Task: estimate the r2SCAN+rVV10 result for a random solid solution of HfxMo1−xS2 (x = 0.619) in P-3m1.
Answer: average Hf–S nearest-neighbor distance 2.53 Å and average Mo–S nearest-neighbor distance 2.47 Å

Q: What does DFT (r2SCAN) give for a random solid solution of AlxMo1−xP (x = 0.75) in F-43m?
A: The average Al–P nearest-neighbor distance is 2.37 Å and the average Mo–P nearest-neighbor distance is 2.43 Å.

Q: What does DFT (r2SCAN) give for a random solid solution of Nb3Te0.25Sb0.75 in Pm-3n?
A: The average Nb–Te nearest-neighbor distance is 2.95 Å and the average Nb–Sb nearest-neighbor distance is 2.95 Å.

Q: What does DFT (r2SCAN) give for a random solid solution of Cu2CdSiSe3.583S0.417 in Pmn2_1?
A: The average Cu–Se nearest-neighbor distance is 2.42 Å, the average Cu–S nearest-neighbor distance is 2.29 Å, the average Cd–Se nearest-neighbor distance is 2.66 Å, the average Cd–S nearest-neighbor distance is 2.59 Å, the average Si–Se nearest-neighbor distance is 2.30 Å and the average Si–S nearest-neighbor distance is 2.16 Å.

Task: estimate the DFT (r2SCAN) result for a random solid solution of AgAl(S1−xSex)2 (x = 0.75) in I-42d.
Answer: average Ag–S nearest-neighbor distance 2.57 Å, average Ag–Se nearest-neighbor distance 2.67 Å, average Al–S nearest-neighbor distance 2.27 Å and average Al–Se nearest-neighbor distance 2.39 Å

Task: estimate the DFT (r2SCAN) result for a random alloy of MgMo0.5Cr0.5O4 in C2/m.
Answer: average Mo–O nearest-neighbor distance 1.77 Å and average Cr–O nearest-neighbor distance 1.65 Å

Q: What does DFT (r2SCAN) give for a random solid solution of RuxCo1−xSi (x = 0.5) in P2_13?
A: The average Ru–Ru nearest-neighbor distance is 2.84 Å, the average Ru–Co nearest-neighbor distance is 2.79 Å, the average Ru–Si nearest-neighbor distance is 2.48 Å, the average Co–Co nearest-neighbor distance is 2.77 Å and the average Co–Si nearest-neighbor distance is 2.42 Å.

Q: What does r2SCAN+U give for a random solid solution of MgxMn1−xV2O4 (x = 0.5) in I4_1/a?
A: The average Mg–O nearest-neighbor distance is 1.98 Å and the average Mn–O nearest-neighbor distance is 2.03 Å.